Computed values

1. Tl2Sn2S5 (C2/c): the Wannier-Mott model (on r2SCAN's masses and permittivity) (remark: by the Wannier-Mott model) first singlet exciton binding energy using G0W0 levels 0.108 eV